Computed values

HSE06 with spin–orbit coupling predicts that holes in smithsonite (ZnCO3) [R-3c] has a maximum power factor per unit relaxation time (PF/τ) at 300 K of 35 ×10¹⁰ W/(m K² s), a maximum power factor per unit relaxation time (PF/τ) at 600 K of 64 ×10¹⁰ W/(m K² s) and a maximum power factor per unit relaxation time (PF/τ) at 900 K of 80 ×10¹⁰ W/(m K² s). r2SCAN meta-GGA gives Sr2Bi2O5 [P21/m] an average volume per atom of 19.0 Å3/atom.